SrAg2SiSe4 (I-42m) by HSE06 → volume per atom 25 A^3/atom
triclinic V5O11 (P-1) by r²SCAN → volume per atom 13 A^3/atom
hexagonal ThPd2Al3 (P6/mmm) by r²SCAN → volume per atom 18 A^3/atom
Rb2NaInI6 (Fm-3m) by r2SCAN+rVV10 → volume per atom 42 A^3/atom